Calculated properties

With DFT-r2SCAN, we obtain for GaZnCo2 (space group I4/mmm, no. 139) a resistivity times mean free path along worst axis of 16.2 ×10⁻¹⁶ Ω m².